| Formula | Space group | Functional | Remark | Result |
|---|---|---|---|---|
| W4AlGa | Cmmm, #65 | SG4 | - | unit cell volume 184.2 Å³; number of formula units Z 2; volume per atom 15.35 Å³ |
| LiSe | P63/mmc | PET-OMat-S (machine-learned potential) | - | cell volume (8 atoms) 155.9 Å³; volume per atom 19.48 Å³ |
| InSbGaAl2As5 | Cm | PET-MAD-S 1.6 (machine-learned potential) | - | unit cell volume (20 atoms) 507.9 Å³ |
| argyrodite (Ag8GeS6) | - | AM05 | it relaxed far from the starting structure | unit cell volume 1168 Å³; number of formula units Z 4; volume per atom 19.47 Å³ |
| InGa5P6 | R3, #146 | PET-MAD-S 1.6 (machine-learned potential) | - | cell volume V (hexagonal axes) 759.3 Å³; number of atoms in the cell 36 |
| zinc-blende MnSe | F-43m | r2SCAN+rVV10 | - | unit cell volume (8 atoms) 196.1 Å³ |
| Ti2Ir2Rh3Pt | Fmmm, #69 | DFT (r2SCAN) | - | volume of the conventional unit cell 454.4 Å³; number of formula units Z 4; volume per atom 14.20 Å³ |
| BiSbO4 | I41/a, #88 | DFT-LDA | - | unit cell volume 320.9 Å³; number of formula units Z 4 |
| Li2SrPH | Cmcm, #63 | DFT (PBEsol) | - | unit cell volume (Z = 4) 315.3 Å³ |
| TaV2MoCN3 | P3m1, #156 | PET-OMAD-S (machine-learned potential) | - | unit cell volume 75.71 Å³; number of formula units Z 1 |
| Mn2AuC | R-3m, #166 | DFT (r2SCAN) | - | unit cell volume (hexagonal axes) 146.2 Å³; number of atoms in the cell 12 |
| InScO3 | P63/mmc | DFT (PBEsol) | - | volume of the conventional unit cell (Z = 2) 127.1 Å³ |
| Cs4Na2SbP | P-6m2, #187 | N12 | - | volume of the unit cell 339.2 Å³; number of formula units Z 1 |
| Bi2Sb6SeSTe10 | Pm, #6 | PBE+D3(BJ) | - | cell volume V 615.1 Å³; number of formula units Z 1 |
| Y2C3N6 | C2/m | PET-OMat-S (machine-learned potential) | - | unit-cell volume (22 atoms) 285.9 Å³ |
| Mg2SeBr2 | C2/m, #12 | rVV10 | - | volume of the conventional unit cell 247.0 Å³; number of atoms in the cell 10 |
| Ti3VO6 | R3, #146 | DFT (r2SCAN) | - | volume of the conventional unit cell (hexagonal axes, Z = 3) 309.0 Å³ |
| Al3In3Ga2P2As6 | Pm, #6 | PET-OMat-S (machine-learned potential) | - | volume of the unit cell 399.3 Å³; number of formula units Z 1; volume per atom 24.96 Å³ |
| ordered Cd0.4Zn0.6O | Imm2, #44 | DFT (r2SCAN) | - | conventional cell volume (20 atoms) 267.8 Å³; volume per atom 13.39 Å³ |
| wurtzite SnC | - | DFT-LDA | - | cell volume 62.37 Å³; number of atoms in the cell 4 |
| Cd7P10 | Fdd2, #43 | r2SCAN+rVV10 | - | unit cell volume 2928 Å³; number of formula units Z 8 |
| HfSe2 | P42/nmc | PW91 | - | conventional cell volume 143.5 Å³; number of formula units Z 2; volume per atom 23.92 Å³ |
| Na2TaBr6 | Fm-3m | DFT (PBEsol) | - | conventional cell volume 1054 Å³; number of atoms in the cell 36 |
| Nb3Sb3O13 | Cm, #8 | hybrid DFT (HSE06) | - | volume of the unit cell (Z = 2) 584.8 Å³; volume per atom 15.39 Å³ |
| Zn4N2HF | F222 | PET-MAD-S 1.6 (machine-learned potential) | - | volume of the unit cell 341.7 Å³; number of formula units Z 4; volume per atom 10.68 Å³ |
| HfTiC2 | Pmmn | DFT (PBEsol) | - | cell volume 88.95 Å³; number of formula units Z 2 |
| Pt2Ag3 | I4/mmm | EAM (force field) | - | unit-cell volume (Z = 2) 156.7 Å³ |
| LaMg6Al2 | P4/mmm, #123 | OFR2 | - | unit cell volume 205.7 Å³; number of formula units Z 1 |
| ordered HgSe0.25S0.75 | Cm, #8 | DFT-LDA | - | unit cell volume 409.4 Å³; number of atoms in the cell 16 |
| Cd5HgS6 | P3m1, #156 | DFT-LDA | - | cell volume 293.9 Å³; number of formula units Z 1; volume per atom 24.49 Å³ |
| Na4BaO3 | C2/m, #12 | DFT (r2SCAN) | - | unit cell volume 519.4 Å³; number of formula units Z 4; volume per atom 16.23 Å³ |
| Rh2CdCu3 | Cmmm | DFT (r2SCAN) | - | unit cell volume 162.5 Å³; number of atoms in the cell 12 |